Calculations on Nb<sub>3</sub>Mn<sub>8</sub>Ga [No. 160] with r²SCAN yield a ΔE<sub>hull</sub> of 95 meV/atom, an energy of cohesion of 4.01 eV atom⁻¹, a N(E<sub>F</sub>) of 0.72 per eV per atom, a Sommerfeld parameter γ from the bare DOS at E<sub>F</sub> of 20.3 mJ/(mol K²) and a theoretical density of 7.64 g/cm^3. With r²SCAN, we obtain for Pd<sub>2</sub>O<sub>3</sub> [No. 12] a ΔE<sub>hull</sub> of 6 meV/atom, an energy of cohesion of 3.85 eV atom⁻¹, a N(E<sub>F</sub>) of 0.15 per eV per atom, a Sommerfeld parameter γ from the bare DOS at E<sub>F</sub> of 1.75 mJ/(mol K²) and a theoretical density of 7.64 g/cm^3. Calculations on Au5Sn with Cu on 4 of 20 Au sites with r²SCAN yield a volume change relative to the constituent elements of -3.98 %, a ΔH<sub>f</sub> of -0.0268 eV/atom and an energy relative to competing phases of 0.0559 eV/atom. Calculations on La<sub>2</sub>IrAgGe<sub>4</sub> [No. 38] with r²SCAN yield a ΔE<sub>hull</sub> of 39 meV/atom, an energy of cohesion of 4.89 eV atom⁻¹, a N(E<sub>F</sub>) of 0.31 per eV per atom, a Sommerfeld parameter γ from the bare DOS at E<sub>F</sub> of 5.92 mJ/(mol K²), a theoretical density of 8.35 g/cm^3 and a formation energy with SOC of -0.719 eV atom⁻¹.